r²SCAN+rVV10 predicts that RbSn2Br5 (space group #140) has a compression modulus of 16 GPa.